First-principles data

DFT (r2SCAN) predicts that RbInO2 (space group R-3m) has a formation energy of -1.7 eV per atom. DFT (r2SCAN) predicts that tetragonal Sr2Zn3GaSn4 (space group No. 115) has a formation energy of -0.4 eV per atom. DFT (r2SCAN) predicts that hexagonal Li3Ta7O19 (space group No. 176) has a formation energy of -3.0 eV per atom. DFT (r2SCAN) predicts that cubic Ti2MnIr (space group No. 225) has a formation energy of -0.7 eV per atom. DFT (r2SCAN) gives orthorhombic Rb2AuBi (space group No. 63) a formation energy of -0.5 eV per atom. DFT (r2SCAN) predicts that orthorhombic HoRu2B2 (space group No. 70) has a formation energy of -0.6 eV per atom. r²SCAN+rVV10 predicts that rhombohedral PtBr2 (space group No. 166) has a formation energy of -0.3 eV per atom. In experiments on PtBr2 (phase not stated), the formation enthalpy is -82 kJ/mol (298 K). DFT (r2SCAN) predicts that TlBiF6 (space group R-3) has a formation energy of -2.1 eV per atom. DFT (r2SCAN) predicts that tetragonal ZrPd5Sb (space group No. 123) has a formation energy of -0.6 eV per atom. r²SCANh predicts that tetragonal Sr4As2O (space group No. 139) has a formation energy of -1.9 eV per atom. r²SCAN+rVV10 gives C6H6N4 (space group P21/c) a formation energy of 0.0 eV per atom. DFT (r2SCAN) predicts that cubic CoNi3S4 (space group No. 215) has a formation energy of -0.4 eV per atom. r²SCAN+rVV10 predicts that tetragonal ZnGaAlTe4 (space group No. 82) has a formation energy of -0.5 eV per atom. r²SCAN+rVV10 predicts that tetragonal C28H16N10NiS4 (space group No. 82) has a formation energy of 0.1 eV per atom. DFT (r2SCAN) gives tetragonal Ho7Co4InGe12 (space group No. 83) a formation energy of -0.7 eV per atom. revPBE predicts that NaLiHSiB3O8 (space group P21/c) has a formation energy of -2.2 eV per atom. DFT (r2SCAN) predicts that the random-alloy phase of CuGa(S1−xSex)2 (x = 0.75) (space group No. 122) has a formation energy of -0.6 eV per atom. hybrid DFT (HSE06) predicts that Heusler LiRhGa2 (remark: doubtful: it includes the strain energy of another functional's geometry) has a formation energy of -0.7 eV per atom. DFT (r2SCAN) predicts that rhombohedral Mn7Ge2Sb16 (space group No. 148) has a formation energy of 0.0 eV per atom. r²SCAN+rVV10 gives orthorhombic Sr3CaSb2 (space group No. 71) a formation energy of -1.1 eV per atom. SCAN+rVV10 gives trigonal In5GaP3Sb3 (space group No. 156) a formation energy of -0.1 eV per atom. DFT (r2SCAN) gives Ba4CaO4 (space group I4/m) a formation energy of -2.4 eV per atom. DFT-PBEsol gives orthorhombic MgZn2O3 (space group No. 71) a formation energy of -1.9 eV per atom. DFT (r2SCAN) predicts that monoclinic La8NiAg2 (space group No. 12) has a formation energy of -0.1 eV per atom. DFT (r2SCAN) gives RbScHgBr6 (space group P312) a formation energy of -1.6 eV per atom. DFT (r2SCAN) gives tetragonal Ni8Al3B (space group No. 89) a formation energy of -0.2 eV per atom. DFT (r2SCAN) predicts that orthorhombic ThFe4P2 (space group No. 58) has a formation energy of -0.6 eV per atom. DFT (r2SCAN) predicts that monoclinic Ni2GeSi (space group No. 11) has a formation energy of -0.4 eV per atom. DFT (r2SCAN) gives monoclinic Sc6GeSe3S2 (space group No. 12) a formation energy of -1.8 eV per atom. DFT (r2SCAN) gives BaRh5Sb3 (space group Cmcm) a formation energy of -0.6 eV per atom. DFT-PBEsol gives ZrIrAuZn (space group I-4m2) a formation energy of -0.5 eV per atom. DFT (r2SCAN) predicts that tetragonal Ca2Pd4GeAs3 (space group No. 115) has a formation energy of -0.8 eV per atom.